We ran r²SCAN with HSE06 band edges on a N self-interstitial in ordered In0.125Al0.875N (Cm, #8) (in equilibrium with the phases into which the crystal would decompose) and found that its formation energy with Fermi level at valence band top (charge +2) is 1.26 eV, its formation energy with Fermi level at valence band top (charge 0) is 4.11 eV, its formation energy with Fermi level at valence band top (charge -1) is 6.70 eV, its formation energy with Fermi level at valence band top (charge -2) is 11.91 eV and its formation energy with Fermi level at valence band top (charge -3) is 16.49 eV.
When Ba2LaIn2Bi4 (C2/m, #12) is calculated with r²SCAN+rVV10, the states at the Fermi level is 0.38 per eV per atom.